{"compound": "In2S3", "space_group": "I4_1md, No. 109", "method": "r²SCAN+rVV10 and r²SCAN", "electron–LO-phonon coupling constant α_e": 1.14, "stabilisation energy of the electron polaron [meV]": 32, "e⁻ polaron eff. mass [m0]": 0.36, "hole Fröhlich parameter α_h": 2.37, "polaron binding energy E_p (holes) [meV]": 68, "m* (hole polaron) [m0]": 2.5}
{"compound": "Ba2HfSe2S2", "space_group": "I4/mmm", "method": "r²SCAN+rVV10 and r²SCAN", "electron–LO-phonon coupling constant α_e": 1.51, "stabilisation energy of the electron polaron [meV]": 44, "e⁻ polaron eff. mass [m0]": 0.46, "average LO phonon energy [meV]": 29}
{"compound": "SiP2O7", "space_group": "P2_1/c, No. 14", "method": "r2SCAN", "electron–LO-phonon coupling constant α_e": 1.81, "stabilisation energy of the electron polaron [meV]": 197, "e⁻ polaron eff. mass [m0]": 0.71, "hole Fröhlich parameter α_h": 4.44, "polaron binding energy E_p (holes) [meV]": 506, "average LO phonon energy [meV]": 107}
{"compound": "Ba3OSe2", "space_group": "C2/c, No. 15", "method": "r²SCAN+rVV10 and r²SCAN", "electron–LO-phonon coupling constant α_e": 4.27, "stabilisation energy of the electron polaron [meV]": 120, "average LO phonon energy [meV]": 26}
{"compound": "Rb3PO4", "space_group": "Pnma, No. 62", "method": "r2SCAN", "electron–LO-phonon coupling constant α_e": 3.93, "stabilisation energy of the electron polaron [meV]": 146, "e⁻ polaron eff. mass [m0]": 1.3, "average LO phonon energy [meV]": 35}
{"compound": "Pb3O2I2", "space_group": "Pnma, No. 62", "method": "r²SCAN+rVV10 and r²SCAN", "electron–LO-phonon coupling constant α_e": 2.63, "stabilisation energy of the electron polaron [meV]": 64, "e⁻ polaron eff. mass [m0]": 1.4, "hole Fröhlich parameter α_h": 3.31, "polaron binding energy E_p (holes) [meV]": 81, "m* (hole polaron) [m0]": 2.8}
{"compound": "Ta2NiRuSn2", "space_group": "I-42d, No. 122", "method": "r2SCAN", "electron–LO-phonon coupling constant α_e": 0.239, "stabilisation energy of the electron polaron [meV]": 7.9, "e⁻ polaron eff. mass [m0]": 0.71, "hole Fröhlich parameter α_h": 0.214, "polaron binding energy E_p (holes) [meV]": 7.1, "m* (hole polaron) [m0]": 0.58}
{"compound": "CsIn(HPO4)2", "space_group": "P-1, No. 2", "method": "r2SCAN", "electron–LO-phonon coupling constant α_e": 3.66, "stabilisation energy of the electron polaron [meV]": 157, "e⁻ polaron eff. mass [m0]": 1.2, "hole Fröhlich parameter α_h": 17.4, "average LO phonon energy [meV]": 41}
{"compound": "BaO2", "space_group": "C2/c, No. 15", "method": "r2SCAN", "electron–LO-phonon coupling constant α_e": 3.56, "stabilisation energy of the electron polaron [meV]": 153, "e⁻ polaron eff. mass [m0]": 1.8, "hole Fröhlich parameter α_h": 7.62, "average LO phonon energy [meV]": 41}
{"compound": "K2AuP", "space_group": "Cmcm, No. 63", "method": "r²SCAN+rVV10 and r²SCAN", "electron–LO-phonon coupling constant α_e": 1.15, "stabilisation energy of the electron polaron [meV]": 23, "e⁻ polaron eff. mass [m0]": 0.37, "average LO phonon energy [meV]": 19}
{"compound": "ordered Cd0.2Zn0.8O", "space_group": "I-4m2, No. 119", "method": "r2SCAN", "electron–LO-phonon coupling constant α_e": 0.560, "stabilisation energy of the electron polaron [meV]": 35, "e⁻ polaron eff. mass [m0]": 0.17, "average LO phonon energy [meV]": 63}
{"compound": "Hg2CdO2(SeO4)", "space_group": "P-1, No. 2", "method": "r2SCAN", "electron–LO-phonon coupling constant α_e": 2.09, "stabilisation energy of the electron polaron [meV]": 70, "e⁻ polaron eff. mass [m0]": 0.61, "hole Fröhlich parameter α_h": 5.25, "polaron binding energy E_p (holes) [meV]": 185, "average LO phonon energy [meV]": 33}
{"compound": "Sr2GeSe2S2", "space_group": "Ama2", "method": "r²SCAN+rVV10 and r²SCAN", "electron–LO-phonon coupling constant α_e": 1.78, "stabilisation energy of the electron polaron [meV]": 44, "e⁻ polaron eff. mass [m0]": 0.72, "average LO phonon energy [meV]": 24}
{"compound": "USb2O6", "space_group": "C2/m", "method": "r²SCAN+rVV10 and r²SCAN", "electron–LO-phonon coupling constant α_e": 9.03, "hole Fröhlich parameter α_h": 2.07, "polaron binding energy E_p (holes) [meV]": 125, "m* (hole polaron) [m0]": 1.5, "average LO phonon energy [meV]": 58}
{"compound": "CdZn3Se4", "space_group": "Amm2", "method": "r²SCAN+rVV10 and r²SCAN", "electron–LO-phonon coupling constant α_e": 0.375, "stabilisation energy of the electron polaron [meV]": 11, "e⁻ polaron eff. mass [m0]": 0.12, "hole Fröhlich parameter α_h": 0.800, "polaron binding energy E_p (holes) [meV]": 24, "average LO phonon energy [meV]": 29}
{"compound": "Ba2GeTe2F2", "space_group": "P-4m2, No. 115", "method": "r²SCAN+rVV10 and r²SCAN", "electron–LO-phonon coupling constant α_e": 1.50, "stabilisation energy of the electron polaron [meV]": 33, "e⁻ polaron eff. mass [m0]": 0.42, "hole Fröhlich parameter α_h": 2.30, "polaron binding energy E_p (holes) [meV]": 52, "m* (hole polaron) [m0]": 1.2}
{"compound": "ordered CuIn0.5Al0.5Se0.5S1.5", "space_group": "P1, No. 1", "method": "r2SCAN", "electron–LO-phonon coupling constant α_e": 0.292, "stabilisation energy of the electron polaron [meV]": 11, "e⁻ polaron eff. mass [m0]": 0.19, "hole Fröhlich parameter α_h": 0.719, "polaron binding energy E_p (holes) [meV]": 26, "average LO phonon energy [meV]": 36}
{"compound": "ordered Sr0.5Ca0.5TiGeO5", "space_group": "P2_1, No. 4", "method": "r2SCAN", "electron–LO-phonon coupling constant α_e": 3.27, "stabilisation energy of the electron polaron [meV]": 262, "hole Fröhlich parameter α_h": 5.69, "average LO phonon energy [meV]": 77}
{"compound": "Ba2CaIn2O6", "space_group": "I4/mmm, No. 139", "method": "r2SCAN", "electron–LO-phonon coupling constant α_e": 2.00, "stabilisation energy of the electron polaron [meV]": 100, "e⁻ polaron eff. mass [m0]": 0.50, "average LO phonon energy [meV]": 49}
{"compound": "ZnPdPt2O6", "space_group": "Cmmm, No. 65", "method": "r2SCAN", "electron–LO-phonon coupling constant α_e": 1.09, "stabilisation energy of the electron polaron [meV]": 36, "e⁻ polaron eff. mass [m0]": 2.1, "hole Fröhlich parameter α_h": 1.22, "polaron binding energy E_p (holes) [meV]": 39, "m* (hole polaron) [m0]": 1.7}
{"compound": "Ca2TaWN5", "space_group": "Cmc21", "method": "r2SCAN", "electron–LO-phonon coupling constant α_e": 2.35, "stabilisation energy of the electron polaron [meV]": 141, "e⁻ polaron eff. mass [m0]": 2.8, "hole Fröhlich parameter α_h": 2.30, "polaron binding energy E_p (holes) [meV]": 138, "m* (hole polaron) [m0]": 2.8}
{"compound": "Y(SeO3)F", "space_group": "P2_1/m, No. 11", "method": "r2SCAN", "electron–LO-phonon coupling constant α_e": 5.25, "stabilisation energy of the electron polaron [meV]": 309, "hole Fröhlich parameter α_h": 6.82, "average LO phonon energy [meV]": 54}
{"compound": "AlVO4", "space_group": "P2/c, No. 13", "method": "r2SCAN", "electron–LO-phonon coupling constant α_e": 2.62, "stabilisation energy of the electron polaron [meV]": 246, "hole Fröhlich parameter α_h": 1.88, "polaron binding energy E_p (holes) [meV]": 175}
{"compound": "GaCl2", "space_group": "Pnna, No. 52", "method": "r²SCAN+rVV10 and r²SCAN", "electron–LO-phonon coupling constant α_e": 6.45, "average LO phonon energy [meV]": 18}
{"compound": "SrB2S4", "space_group": "R-3, No. 148", "method": "r2SCAN", "electron–LO-phonon coupling constant α_e": 4.42, "stabilisation energy of the electron polaron [meV]": 110, "average LO phonon energy [meV]": 23}
{"compound": "SrCa2(TeO3)3", "space_group": "P2_1, No. 4", "method": "r2SCAN", "electron–LO-phonon coupling constant α_e": 6.84, "hole Fröhlich parameter α_h": 7.01, "average LO phonon energy [meV]": 41}
{"compound": "LiAlSiO4·H2O", "space_group": "Pna21", "method": "r2SCAN", "electron–LO-phonon coupling constant α_e": 2.83, "stabilisation energy of the electron polaron [meV]": 202, "e⁻ polaron eff. mass [m0]": 0.92, "hole Fröhlich parameter α_h": 9.98, "average LO phonon energy [meV]": 68}
{"compound": "BaZnBe2(BO3)2F2", "space_group": "P-3, No. 147", "method": "r2SCAN", "electron–LO-phonon coupling constant α_e": 2.98, "stabilisation energy of the electron polaron [meV]": 183, "e⁻ polaron eff. mass [m0]": 1.1, "hole Fröhlich parameter α_h": 7.54, "average LO phonon energy [meV]": 59}
{"compound": "KPrSiSe4", "space_group": "P2_1, No. 4", "method": "r²SCAN+rVV10 and r²SCAN", "electron–LO-phonon coupling constant α_e": 2.64, "stabilisation energy of the electron polaron [meV]": 57, "e⁻ polaron eff. mass [m0]": 1.9, "hole Fröhlich parameter α_h": 2.52, "polaron binding energy E_p (holes) [meV]": 56, "average LO phonon energy [meV]": 21}
{"compound": "Sr3HfTi2O9", "space_group": "P-3m1, No. 164", "method": "r2SCAN", "electron–LO-phonon coupling constant α_e": 2.42, "stabilisation energy of the electron polaron [meV]": 197, "e⁻ polaron eff. mass [m0]": 1.3, "hole Fröhlich parameter α_h": 3.54, "polaron binding energy E_p (holes) [meV]": 293, "m* (hole polaron) [m0]": 4.3}
{"compound": "Nd2NCl3", "space_group": "Pbcn, No. 60", "method": "r2SCAN", "electron–LO-phonon coupling constant α_e": 3.23, "stabilisation energy of the electron polaron [meV]": 119, "e⁻ polaron eff. mass [m0]": 1.9, "average LO phonon energy [meV]": 35}
{"compound": "PrCuS2", "space_group": "P2_1/c, No. 14", "method": "r2SCAN", "electron–LO-phonon coupling constant α_e": 0.888, "stabilisation energy of the electron polaron [meV]": 28, "e⁻ polaron eff. mass [m0]": 0.52, "hole Fröhlich parameter α_h": 1.06, "polaron binding energy E_p (holes) [meV]": 34, "m* (hole polaron) [m0]": 0.71}